Cd1 Co2 F8 Zn1 (Cmmm), at a temperature of 300 K by r²SCAN+U → a-axis phonon thermal conductivity κph 3.5 W/m-K, lattice thermal conductivity along [010] 3.7 W/m-K, lattice thermal conductivity along the c axis 5.2 W/m-K
CuFeO(AsO4) (Pnnm) by r²SCAN → calculated density 4.28 g/cm3, ΔE vs. competing phases -13 meV atom⁻¹, cohesive energy Ec 4.52 eV/atom
Cr1 Ir3 (Pm3̄m), [110]–[001] shear strain: +1.5% by GGA-PBEsol → electronic DOS in a window of about ±0.2 eV centered on the Fermi energy 0.708 states/eV per atom, average band velocity magnitude at EF 5.781 10⁵ m/s, spin polarization near the Fermi level 39.21 %, largest atomic spin magnetic moment 1.502 μB, energy relative to the unstrained structure 2.772 meV atom⁻¹, shear component of the stress tensor 4.433 GPa
C₁₆H₂₂Br₆F₂N₂Si (P1̄) by r²SCAN+rVV10 → conduction-band effective mass 2.21 m_0